DFT results

cubic Er₂(CO₃)₃ in I2₁3, No. 199; r2SCAN (remark: 4f levels left out); energy above hull: 0.0 meV/atom; density: 4.64 g/cm³
triclinic SmB₆O₈[B(OH)₃](OH)₅ in P1̄, No. 2; r²SCAN+rVV10 (remark: 4f levels left out); energy above hull: 0.0 meV/atom; density: 2.85 g/cm³